Calculated properties

compound  space group  theory  plasma energy [eV]  square root of the mean-square Fermi velocity [×10⁵ m/s]  interconnect figure of merit ρλ [×10⁻¹⁶ Ω m²]  minimum plasma energy ħω_p [eV]  Drude plasma energy (maximum over directions) [eV]  resistivity scaling figure of merit ρλ for the best axis [×10⁻¹⁶ Ω m²]
Rh5VZn4  P4/mmm, No. 123  DFT-r2SCAN  4.58  4.41  11.1  3.48  5.04  9.16